A (101)-oriented surface of GaRuSr (space group P4/nmm, No. 129) (11.3 Å slab) was studied in r2SCAN meta-GGA, where its surface energy equals 1.08 J/m2.

A (01-18)-oriented surface of AlZnPS (space group R3m, No. 160) was studied in GGA-PBEsol, where its surface energy equals 0.79 J/m2.

Within r2SCAN meta-GGA, a (10-2)-oriented surface of Be5CdSe6 (space group P21, No. 4) is found to have a surface energy of 0.40 J/m2.

A (411)-oriented surface of Al2Ca2O5 (space group Ima2, No. 46) was studied in r2SCAN+rVV10 (remark: may be polar), where its surface energy equals 1.86 J/m2.